DFT results

orthorhombic GdNiO3 in No. 62, neutral O vacancy (V(O)), Wyckoff position 8d at (0.2, 0.55, 0.7), in the O-rich limit / r2SCAN+U / formation energy before relaxation: 3.06 eV
chalcopyrite CuAlSe2, neutral Al vacancy (V(Al)), in the aluminum-rich limit / r²SCAN / formation energy before relaxation: 3.95 eV
monoclinic LaTaO4, neutral La vacancy (V(La)), in the lanthanum-rich limit / r²SCAN / formation energy before relaxation: 16.04 eV / ΔM_tot: 1 μB
hexagonal PrAgSn in No. 186, neutral Sn vacancy (V(Sn)), in the tin-rich limit / r²SCAN / formation energy before relaxation: 3.31 eV
alpha-Ta3Ge, neutral Ta vacancy (V(Ta)), 8g site at (0.02, 0.14, 0.24), under Ta-rich conditions / r²SCAN / formation energy before relaxation: 2.61 eV / ΔM_tot: 0.0 μB
cubic Cd7ZnTe8 in No. 216, neutral Te vacancy (V(Te)), Wyckoff 16e, x = 0.87, y = 0.87, z = 0.87, tellurium-rich growth conditions / r2SCAN+rVV10 / formation energy before relaxation: 3.80 eV / ΔM_tot: 0.0 μB
orthorhombic CsEuSiS4 in No. 19, neutral S vacancy (V(S)), under S-rich growth conditions, 4a site at x = 0.07, y = 0.75, z = 0.86 / r2SCAN+rVV10 / formation energy before relaxation: 2.03 eV / ΔM_tot: 2 μB
trigonal BaSr2MgSi2O8 in No. 164, neutral Ba vacancy (V(Ba)), in the barium-rich limit / r²SCAN / formation energy before relaxation: 11.36 eV
monoclinic La3B2N5 in No. 14, neutral La vacancy (V(La)), Wyckoff 4e, x = 0.01, y = 0.11, z = 0.12, lanthanum-rich growth conditions / r²SCAN / formation energy before relaxation: 9.94 eV / ΔM_tot: 1 μB
monoclinic CoBi3 in No. 14, neutral Co vacancy (V(Co)), in the cobalt-rich limit / r2SCAN+rVV10 / formation energy before relaxation: 0.04 eV / ΔM_tot: 0.5 μB
hexagonal BaTiSi3O9 in No. 188, neutral O vacancy (V(O)), lattice site 12l, (x, y, z) = (0.1, 0.42, 0.11), oxygen-rich environment / r²SCAN / formation energy before relaxation: 6.35 eV / ΔM_tot: 0.0 μB
tetragonal ZrTaN in No. 129, neutral Ta vacancy (V(Ta)), in the tantalum-rich limit / r²SCAN / formation energy before relaxation: 3.84 eV / ΔM_tot: 0.0 μB
cubic Hf3N4 in No. 220, neutral N vacancy (V(N)), in the nitrogen-rich limit / r²SCAN / formation energy before relaxation: 3.79 eV
trigonal ZnS in No. 156, neutral S vacancy (V(S)), Wyckoff 1c, x = 2/3, y = 1/3, z = 0.38, S-rich growth / r²SCAN / formation energy before relaxation: 4.60 eV / ΔM_tot: 0.0 μB
tetragonal Sr2CaBN3 in No. 123, neutral B vacancy (V(B)), in the boron-rich limit / r²SCAN / formation energy before relaxation: 7.42 eV / ΔM_tot: 1 μB
ZrNiGa in P-62m, neutral Zr vacancy, Zr-rich / r²SCAN / formation energy before relaxation: 3.98 eV / ΔM_tot: 0.0 μB
orthorhombic YCoC2 in No. 38, neutral Y vacancy (V(Y)), in the yttrium-rich limit / r²SCAN / formation energy before relaxation: 5.23 eV / ΔM_tot: 0.0 μB
cubic Mg3Ni20B6 in No. 225, neutral Mg vacancy (V(Mg)), under Mg-rich growth conditions, 4a site at x = 0, y = 0, z = 0 / r²SCAN / formation energy before relaxation: 2.16 eV
monoclinic C10H14Cl4CoN4 in No. 15, neutral Co vacancy (V(Co)), in the cobalt-rich limit / r2SCAN+rVV10 / formation energy before relaxation: 4.31 eV / ΔM_tot: -3 μB
orthorhombic Rb2AgTaS4 in No. 70, neutral Ta vacancy (V(Ta)), in the tantalum-rich limit / r2SCAN+rVV10 / formation energy before relaxation: 9.94 eV / ΔM_tot: 1 μB
cubic Sr11In3Al4 in No. 225, neutral Al vacancy (V(Al)), in the aluminum-rich limit / r²SCAN / formation energy before relaxation: 1.43 eV / ΔM_tot: 1.3 μB
monoclinic Zn3Ta2O8 in No. 15, neutral Zn vacancy (V(Zn)), Wyckoff 4e, x = 0, y = 0.24, z = 0.25, zinc-rich growth conditions / r²SCAN / formation energy before relaxation: 7.58 eV / ΔM_tot: 2 μB
tetragonal Mn3CoAl4 in No. 123, neutral Mn vacancy (V(Mn)), 2g site at (0, 0, 0.26), under Mn-rich conditions / r²SCAN / formation energy before relaxation: 1.46 eV
tetragonal YZnAsO in No. 129, neutral O vacancy (V(O)), in the oxygen-rich limit / r²SCAN / formation energy before relaxation: 6.75 eV / ΔM_tot: 0.0 μB